First-principles data

Task: estimate the r2SCAN with spin–orbit coupling result for mobile holes (h⁺) in cubic InAl3P4 [P-43m, #215].
Answer: Seebeck coefficient at 600 K (doping 1e+18 per cm³) 693 μV/K, Seebeck coefficient at 600 K (doping 1e+19 per cm³) 495 μV/K, Seebeck coefficient at 600 K (doping 1e+20 per cm³) 300 μV/K and Seebeck coefficient at 600 K (doping 1e+21 per cm³) 123 μV/K

Q: What does HSE06 with spin–orbit coupling give for electrons as charge carriers in rhombohedral BaMg2(PO4)2 [R-3, #148]?
A: The Seebeck coefficient at 600 K (doping 1e+18 per cm³) is -476 μV/K, the Seebeck coefficient at 600 K (doping 1e+19 per cm³) is -281 μV/K and the Seebeck coefficient at 600 K (doping 1e+20 per cm³) is -111 μV/K.

Q: What does r2SCAN with spin–orbit coupling give for electrons as charge carriers in monoclinic HgCdO2 [C2/m, #12] (remark: The undoped crystal's own electrons and holes change the coefficient by 10 μV/K or more up to 10¹⁸ per cm³ at 900 K, and the second set's often at heavier doping and lower temperature too. Those values hang on the gap, and on giving electrons and holes the same relaxation time. r2SCAN usually makes a gap too narrow. HSE06 gives these bands a gap of 1.97 eV)?
A: The Seebeck coefficient at 600 K (doping 1e+18 per cm³) is -467 μV/K, the Seebeck coefficient at 600 K (doping 1e+19 per cm³) is -272 μV/K and the Seebeck coefficient at 600 K (doping 1e+20 per cm³) is -106 μV/K.

Task: estimate the r2SCAN with spin–orbit coupling result for holes in Ti2FeNiSb2 [R3m] (remark: The undoped crystal's own electrons and holes change the coefficient by 10 μV/K or more up to 10¹⁹ per cm³ at 900 K, and the second set's often at heavier doping and lower temperature too. Those values hang on the gap, and on giving electrons and holes the same relaxation time. HSE06 gives these bands a gap of 1.50 eV).
Answer: Seebeck coefficient at 600 K (doping 1e+18 per cm³) 749 μV/K, Seebeck coefficient at 600 K (doping 1e+19 per cm³) 551 μV/K, Seebeck coefficient at 600 K (doping 1e+20 per cm³) 356 μV/K and Seebeck coefficient at 600 K (doping 1e+21 per cm³) 183 μV/K

Q: What does HSE06 with spin–orbit coupling give for electrons in In3SbS6 [P21/m]?
A: The Seebeck coefficient at 600 K (doping 1e+18 per cm³) is -623 μV/K, the Seebeck coefficient at 600 K (doping 1e+19 per cm³) is -425 μV/K, the Seebeck coefficient at 600 K (doping 1e+20 per cm³) is -232 μV/K and the Seebeck coefficient at 600 K (doping 1e+21 per cm³) is -87 μV/K.

Task: estimate the HSE06 with spin–orbit coupling result for electrons as charge carriers in orthorhombic BaGeN2 [Cmce, #64].
Answer: Seebeck coefficient at 600 K (doping 1e+18 per cm³) -454 μV/K, Seebeck coefficient at 600 K (doping 1e+19 per cm³) -261 μV/K, Seebeck coefficient at 600 K (doping 1e+20 per cm³) -112 μV/K and Seebeck coefficient at 600 K (doping 1e+21 per cm³) -84 μV/K

Q: What does r2SCAN with spin–orbit coupling give for mobile holes (h⁺) in monoclinic CdZn2O3 [Cc, #9] (remark: The undoped crystal's own electrons and holes change the coefficient by 10 μV/K or more up to 10¹⁸ per cm³ at 600 K and up to 10¹⁹ at 900 K, and the second set's often at heavier doping and lower temperature too. Those values, of which some even have their sign reversed, hang on the gap, and on giving electrons and holes the same relaxation time. r2SCAN usually makes a gap too narrow. HSE06 gives these bands a gap of 1.72 eV)?
A: The Seebeck coefficient at 600 K (doping 1e+18 per cm³) is 422 μV/K, the Seebeck coefficient at 600 K (doping 1e+19 per cm³) is 558 μV/K, the Seebeck coefficient at 600 K (doping 1e+20 per cm³) is 366 μV/K and the Seebeck coefficient at 600 K (doping 1e+21 per cm³) is 180 μV/K.

Q: What does HSE06 with spin–orbit coupling give for electrons as charge carriers in orthorhombic LiBiO2 [Ibam, #72]?
A: The Seebeck coefficient at 600 K (doping 1e+18 per cm³) is -631 μV/K, the Seebeck coefficient at 600 K (doping 1e+19 per cm³) is -433 μV/K, the Seebeck coefficient at 600 K (doping 1e+20 per cm³) is -237 μV/K and the Seebeck coefficient at 600 K (doping 1e+21 per cm³) is -70 μV/K.

Task: estimate the HSE06 with spin–orbit coupling result for electrons in Ag2CdSiSe2S2 [Fmm2].
Answer: Seebeck coefficient at 600 K (doping 1e+18 per cm³) -368 μV/K, Seebeck coefficient at 600 K (doping 1e+19 per cm³) -182 μV/K and Seebeck coefficient at 600 K (doping 1e+20 per cm³) -58 μV/K

Task: estimate the HSE06 with spin–orbit coupling result for holes in RhSi3P3 [P21].
Answer: Seebeck coefficient at 600 K (doping 1e+18 per cm³) 652 μV/K, Seebeck coefficient at 600 K (doping 1e+19 per cm³) 454 μV/K, Seebeck coefficient at 600 K (doping 1e+20 per cm³) 259 μV/K and Seebeck coefficient at 600 K (doping 1e+21 per cm³) 90 μV/K

Q: What does r2SCAN with spin–orbit coupling give for mobile holes (h⁺) in rhombohedral NaBa3BiO6 [R-3c, #167]?
A: The Seebeck coefficient at 600 K (doping 1e+18 per cm³) is 778 μV/K, the Seebeck coefficient at 600 K (doping 1e+19 per cm³) is 580 μV/K, the Seebeck coefficient at 600 K (doping 1e+20 per cm³) is 382 μV/K and the Seebeck coefficient at 600 K (doping 1e+21 per cm³) is 190 μV/K.

Q: What does HSE06 with spin–orbit coupling give for electrons as charge carriers in monoclinic BaZr2F10 [C2/c, #15]?
A: The Seebeck coefficient at 600 K (doping 1e+18 per cm³) is -735 μV/K, the Seebeck coefficient at 600 K (doping 1e+19 per cm³) is -537 μV/K, the Seebeck coefficient at 600 K (doping 1e+20 per cm³) is -338 μV/K and the Seebeck coefficient at 600 K (doping 1e+21 per cm³) is -143 μV/K.